First-principles data

formula, symmetry, theory, result
Cd₃Zn₃S₂Se₄, #156, r2SCAN meta-GGA, cell volume V (12 atoms) 293.9 Å³; volume per atom 24.49 Å³
Sc₂ZrCoCu₂Al₃, #38, HSE06 hybrid DFT, cell volume V 295.4 Å³; number of formula units Z 2; volume per atom 16.41 Å³
Ag3RuCl6, P63/m, r²SCAN+rVV10, cell volume V 857.6 Å³; number of formula units Z 4; volume per atom 21.44 Å³
LiAg, #123, DFT-LDA, cell volume V (Z = 1) 28.33 Å³
Ta₂V₂CN, #156, r²SCAN+SOC, cell volume V (Z = 1) 73.02 Å³
Al2HfS4, P3m1, r²SCAN+rVV10, cell volume V 156.1 Å³; number of atoms in the cell 7
Be₂HgZnTeSe₃, #8, PET-MAD-S 1.6 (machine-learned potential), cell volume V 733.1 Å³; number of formula units Z 4
Li₄TeO₅, #87, r²SCAN+rVV10, cell volume V 179.2 Å³; number of formula units Z 2
HgZn₂F₆, #62, r²SCAN+rVV10, cell volume V 445.0 Å³; number of formula units Z 4
YNbSe4, I41/a, DFT (PBEsol), cell volume V 609.6 Å³; number of formula units Z 4
La₄CuZn, #123, HSE03, cell volume V (6 atoms) 184.2 Å³
Si₃GeO₈, #81, HSE06 hybrid DFT, cell volume V (12 atoms) 187.0 Å³
vanadium monoxide (VO), #148, r2SCAN meta-GGA, cell volume V (hexagonal axes) 370.4 Å³; number of atoms in the cell 36
Sr₂SeI₂, #164, PET-OMat-S+D3(BJ) (machine-learned potential), cell volume V 190.1 Å³; number of atoms in the cell 5
Re2MoO9, P-3m1, optB88-vdW, cell volume V 163.9 Å³; number of atoms in the cell 12
sodium barium orthovanadate (NaBaVO₄), #156, r²SCAN+rVV10, cell volume V 210.8 Å³; number of formula units Z 2; volume per atom 15.06 Å³
orthorhombic magnesium germanium nitride, -, SevenNet-l3i5+D3(BJ) (machine-learned potential), cell volume V (Z = 4) 188.9 Å³; volume per atom 11.81 Å³
Li₂YCuI₆, #31, r²SCAN+rVV10, cell volume V 702.6 Å³; number of atoms in the cell 20; volume per atom 35.13 Å³
Ge₃P₄, #215, r2SCAN meta-GGA, cell volume V (Z = 1) 142.7 Å³; volume per atom 20.39 Å³
Nb₃Mo, #225, DFT-LDA, cell volume V 263.9 Å³; number of formula units Z 4; volume per atom 16.49 Å³
WRuO₄, #65, DFT (PBEsol), cell volume V (12 atoms) 128.8 Å³
Rb₄K₂Au₄BrCl, #44, r2SCAN meta-GGA, cell volume V (24 atoms) 785.0 Å³
LaBiO₃, #12, LAK, cell volume V 767.6 Å³; number of formula units Z 8; volume per atom 19.19 Å³
PbSrTi2O6, Fm-3m, DFT (PBEsol), cell volume V (40 atoms) 477.9 Å³
Al₄As₃P, #215, PET-OMAD-S (machine-learned potential), cell volume V 178.0 Å³; number of formula units Z 1
MgZn₂O₃, #8, rigid-ion Morse (force field), cell volume V (24 atoms) 282.5 Å³
scandium tantalate (ScTaO₄), #4, r2SCAN meta-GGA, cell volume V 131.4 Å³; number of formula units Z 2
Ti₆Al₂O, #225, r2SCAN meta-GGA, cell volume V 541.6 Å³; number of atoms in the cell 36
C₄H₅O₃F₃, #2, r²SCAN+rVV10, cell volume V (Z = 2) 280.2 Å³
BaZnSn, #63, PET-OMat-S (machine-learned potential), cell volume V (12 atoms) 389.1 Å³
NiAu₇, #225, EAM (force field), cell volume V (32 atoms) 522.2 Å³; volume per atom 16.32 Å³
wurtzite InSb, P63mc, DFT (PBE), cell volume V 146.1 Å³; number of atoms in the cell 4